Calculated properties

With r2SCAN+rVV10, we obtain for a-C:H (25 at.% H, mass density 1.807 g cm⁻³) (remark: a learned potential made the glass) a harmonic heat capacity (100 K) of 0.196 J/(g K), a harmonic heat capacity (150 K) of 0.359 J/(g K), a harmonic heat capacity (200 K) of 0.535 J/(g K), a harmonic heat capacity (250 K) of 0.715 J/(g K), a harmonic heat capacity (300 K) of 0.893 J/(g K) and a harmonic heat capacity (400 K) of 1.22 J/(g K). With DFT (r2SCAN), we obtain for orthorhombic ordered Mg0.75Zn0.25 in Cmcm a width of hyperbolic range of 0.00 eV and a mean interband ε2 from 800 to 2500 nm of 75. Calculations on Sr4ZnIn in P4/mmm (-1.2% uniaxial strain along [001]) with DFT (r2SCAN) yield a lattice constant a of 4.023 Å, a lattice constant c of 14.39 Å, a density of 3.782 g/cm³, a mean distance to the nearest neighbour of 3.430 Å, a shortest distance from Zn to its first shell of neighbours of 3.382 Å and a longest distance from Zn to its first shell of neighbours of 3.382 Å. Calculations on CsMgCl3 in P63/mmc (at 300 K) with r2SCAN+rVV10 yield a cubic forces at classical thermal displacements percent of harmonic of 22, a four phonon percent of heat carrying phonons scattering of 22 and a tunnelling percent of conductivity of 9. Calculations on neutral Pd on the Mn site (Pd_Mn) in hexagonal MnPd3 in P6_3/mmc (24-atom supercell) with PBEsol+DMFT yield a largest lasting moment of a d shell in the paramagnet of 4.133 μB and a largest instantaneous moment of a d shell of 4.209 μB. With DFT (r2SCAN), we obtain for tetragonal LaZn2Al2 in I4/mmm a phonon-limited resistivity at 300 K of 13.8 μΩ cm. With hybrid DFT (HSE06), we obtain for a defect pair of a Sr substitutional on Zr and a C substitutional on O (Sr_Zr–C_O) in monoclinic zirconium dioxide in P2_1/c a transition level above valence band (+2/0) of 3.25 eV, a transition level below conduction band (+2/0) of 1.96 eV, a transition level above valence band (0/-1) of 3.28 eV, a transition level below conduction band (0/-1) of 1.93 eV, a transition level above valence band (-1/-2) of 3.55 eV and a transition level below conduction band (-1/-2) of 1.66 eV. With DFT (r2SCAN), we obtain for tetragonal Y2RuGa in P4/mmm an interband ε2 (3 eV) of 15 and an interband ε2 (5 eV) of 8.2. Calculations on the (001) tetragonal Ti2NbBi surface in P4_2/mmc with DFT (r2SCAN) yield a work function of 3.66 eV. Calculations on tetragonal Ti3Cr2Mn3C3 in P4/mmm with DFT-PBEsol yield a volume of 10.6 Å³ per atom. With r2SCAN+rVV10 with HSE06 band edges, we obtain for a N substitutional on Se (N_Se) in monoclinic SnSiSe3 in P2_1/c (4e site at (0.51, 0.72, 0.81), most favorable growth conditions for the defect) (remark: further charges may be stable) a formation energy with Fermi level at valence band top (charge 0) of 2.35 eV and a formation energy with Fermi level at valence band top (charge -1) of 2.67 eV. Calculations on hole transport in tetragonal Ag2BeSnS4 in I-42m with r2SCAN with spin–orbit coupling (remark: The undoped crystal's own electrons and holes change the coefficient by 10 μV/K or more up to 10¹⁹ per cm³ at 900 K, and the second set's often at heavier doping and lower temperature too. Those values, of which some even have their sign reversed, hang on the gap, and on giving electrons and holes the same relaxation time. r2SCAN usually makes a gap too narrow. HSE06 gives these bands a gap of 1.45 eV) yield a Seebeck coefficient at 600 K (doping 1e+18 per cm³) of 710 μV/K, a Seebeck coefficient at 600 K (doping 1e+19 per cm³) of 518 μV/K, a Seebeck coefficient at 600 K (doping 1e+20 per cm³) of 323 μV/K and a Seebeck coefficient at 600 K (doping 1e+21 per cm³) of 147 μV/K.